{"formula": "LaY₂S₄", "sg": "Cmcm", "xc": "r²SCAN", "interband imaginary permittivity ε″ at 3 eV": 0.33, "interband imaginary permittivity ε″ at 5 eV": 7.2}
{"formula": "Ca₂VO₃(AsO₄)", "sg": "Cm", "case": "p-type carriers", "xc": "HSE06+SOC", "(PF/τ)_max (300 K) [×10¹⁰ W/(m K² s)]": 9.7, "(PF/τ)_max (600 K) [×10¹⁰ W/(m K² s)]": 16, "(PF/τ)_max (900 K) [×10¹⁰ W/(m K² s)]": 17}
{"formula": "film of NiSi on GaN(101̄0)", "xc": "r²SCAN", "γ_int [J/m²]": 0.67}
{"formula": "AsO₂", "case": "substitutional P impurity at the O site (P_O) (site 1 of 3) in a sheet, 1 in 16", "xc": "HSEsol", "remark": "doubtful", "ionization potential [eV]": 8.17}
{"formula": "CsGdCdSe₃", "sg": "Cmcm", "xc": "r²SCAN+rVV10", "largest sphere-integrated spin magnetisation [Bohr magnetons]": 6.99, "energy of the most stable non-altermagnetic spin configuration with respect to the most stable altermagnetic one [meV per magnetic atom]": -1.3}
{"formula": "ordered PbS₀.₄Se₀.₂Te₀.₄", "sg": "I4mm", "case": "at 2 GPa", "xc": "DFT-LDA", "remark": "doubtful: the gap is so narrow that the bands may be crossed or inverted", "calculated minimum direct band gap [eV]": 0.116}
{"formula": "P6/mmm YSi2(10-11) on Pnna GeAsSe(001)", "xc": "r²SCAN+rVV10", "remark": "this method failed a lab check: work of separation", "work of separation W_sep [J/m²]": 0.352}
{"formula": "Cu₂HgSnSe₃S", "sg": "Cm", "case": "temperature: 300", "xc": "HSE", "remark": "k-mesh untested", "HSE06 BTE lattice thermal conductivity κ_L in the best-conducting direction at room temperature [W m⁻¹ K⁻¹]": 2.30, "average lattice thermal conductivity without isotope scattering at room temperature from the Boltzmann transport equation using HSE06 [W m⁻¹ K⁻¹]": 2.12, "aa component of the lattice thermal conductivity tensor at room temperature (phonon Boltzmann equation, DFT-HSE06) [W m⁻¹ K⁻¹]": 2.12, "lattice thermal conductivity κ_b at room temperature from HSE06 BTE calculations [W m⁻¹ K⁻¹]": 2.30, "lattice part of the thermal conductivity parallel to c at room temperature (Boltzmann transport theory, HSE06 hybrid DFT) [W m⁻¹ K⁻¹]": 1.90}
{"formula": "lanthanum-oxygen glass (40 at.% La and 60 at.% O)", "case": "substitutional Mn impurity at the La site (Mn_La), mean over sites, Fermi level at the valence band's top, against δ-Mn and double hcp La", "xc": "r²SCAN", "remark": "the same calculation in HSE06 failed its lab check; a learned potential made the glass", "defect formation enthalpy in charge state +2 [eV]": 2.29, "defect formation enthalpy in charge state +1 [eV]": 2.78, "defect formation enthalpy in charge state 0 [eV]": 4.06, "defect formation enthalpy in charge state -1 [eV]": 6.31}
{"formula": "kyanite-type Al2GeO5", "sg": "P-1", "xc": "HSE", "calculated VBM–CBM gap [eV]": 6.04}
{"formula": "TiNbPd4", "sg": "Pmmm", "xc": "r²SCAN", "3d-projected electron count per Ti site in the occupied bands": 2.7, "normalized first moment of the occupied Ti 3d projected density of states about E_F [eV]": -2.03, "4d-projected electron count per Nb site in the occupied bands": 4.1, "normalized first moment of the occupied Nb 4d projected density of states about E_F [eV]": -2.56, "4d-projected electron count per Pd site in the occupied bands": 9.2, "normalized first moment of the occupied Pd 4d projected density of states about E_F [eV]": -3.36}
{"formula": "ordered Mg₀.₅Hg₀.₅CuSn", "sg": "P4̄m2", "xc": "r²SCAN", "bulk modulus [GPa]": 73}